{"formula": "hexagonal Cu6Ba2As3", "sg": "P-62m", "case": "(10-10) slab", "xc": "DFT-r2SCAN", "*H2O adsorption energy ΔE from r2SCAN [eV]": -0.97, "*NH3 adsorption energy ΔE from r2SCAN [eV]": -0.84, "r2SCAN adsorption energy difference (H2O minus NH3) [eV]": -0.127}